## pyrochlore scandium digermanate
the Bethe-Salpeter equation (on r2SCAN's bands) results
S_1 exciton binding energy (BSE): 0.898 eV
singlet–triplet exchange splitting of the lowest exciton: 21.8 meV
polarization-maximized oscillator strength of the lowest bright excitonic transition: 0.5 per nm³
total oscillator strength f_tot of the first bright exciton: 0.49 per nm³
energy of the first non-dark singlet exciton relative to the lowest singlet: 161 meV
first bright exciton energy above S_1: 161 meV